Simulation summary

Task: estimate the DFT (PBE) result for rh-In2O3 (under biaxial strain of -1% in the (0001) plane) (remark: doubtful).
Answer: low-frequency dielectric constant 13

Task: estimate the DFT (r2SCAN) result for TiGaGe in I41/amd (no spin).
Answer: formation energy -0.5 eV/atom

Q: What does HSE (33% exact exchange) defect energies in mass action give for SnSe:Na ([Na] = 10^19.55 cm⁻³, growth temperature 575 °C, anion share 1)?
A: The log10 hole carrier concentration (cm-3) is 19.66, the decimal logarithm of the compensation charge density in cm⁻³ is 15.89, the log₁₀ solid solubility (cm⁻³) is 19.81 and the chemical potential excess over saturation is -0.0780 eV.

Task: estimate the DFT (PBEsol) result for half-Heusler MgPtSb in F-43m.
Answer: V/N 21 Å³/atom